* silver magnesium selenide AgMgSe2 (P4/mmm): DFT (r2SCAN) density of states at the Fermi level 0.29 per eV per atom
* rubidium cerium magnesium selenide Rb2Ce2MgSe6 (C2/m): r²SCAN+rVV10 energy above hull (E_hull) 68 meV per atom, atomization energy per atom 4.26 eV atom⁻¹, ρ_calc 4.42 g/cm³
* Ba2Bi2O5 (P21/c), K on Ba's site, in the growth that favours it most: r²SCAN with HSE06 band edges formation energy (E_F = E_g/2) -0.01 eV
* potassium silver rhenium chloride KAgReCl6 (P312): hybrid DFT (HSE06) largest atomic spin magnetic moment 2.602 μB
* FeRhPtZn intermetallic (F-43m): DFT (r2SCAN) L* 79, colour parameter a* 0.00, CIE b* -4, CIE 1976 a,b chroma 4
* CrCs4GeBr12 (R-3m), -1.5% uniaxial strain along [0001]: DFT-PBEsol DOS within ~0.4 eV of E_F 0.762 states/eV per atom, spin polarisation near the Fermi level 30.29 %, largest atomic spin magnetic moment 2.160 μB, strain energy 0.468 meV per atom, uniaxial stress σ (positive in tension) -0.299 GPa
* Zn8TeSe7 (F-43m): DFT (r2SCAN) calculated electronic band gap E_g with SOC included 1.44 eV
* L12 Ir3Ta (Pm-3m): PBEsol + SOC Eliashberg coupling constant λ 0.21, percentage of the electron-phonon coupling constant λ from the three lowest branches 17 %, T_c 0.00 K, superconducting critical temperature T_c (anisotropic calculation) 0.00 K, phonon-enhanced Sommerfeld coefficient 3.9 mJ/(K² mol of formula units), N(E_F) for both spins 0.34 per eV per atom
* Y6SbAs3Se2 (C2): DFT (r2SCAN) cell volume per atom 25.3 Å³/atom
* C2H3AgN6O2 (P21/c): r²SCAN+rVV10 mean Bader effective charge Q_B of Ag 0.71 e, mean Bader effective charge Q_B of C 0.95 e, mean Bader effective charge Q_B of O -0.56 e, mean Bader effective charge Q_B of N -0.29 e, mean Bader effective charge Q_B of H 0.09 e
* C12H13ClO4 (P-1): r²SCAN+rVV10 C 2p orbital occupancy per atom 2.7, carbon 2p band centre (filled states only, valence band top at zero) -5.32 eV, H 1s orbital occupancy per atom 0.7, hydrogen 1s band centre (filled states only, valence band top at zero) -5.52 eV, O 2p orbital occupancy per atom 4.2, oxygen 2p band centre (filled states only, valence band top at zero) -4.25 eV
* sodium thorium molybdenum oxide Na4ThMo4O16 (I41/a): DFT (r2SCAN) energy above hull (E_hull) 0.0 meV per atom, atomization energy per atom 5.60 eV atom⁻¹, ρ_calc 4.15 g/cm³, heat of formation with spin-orbit effects included -2.469 eV atom⁻¹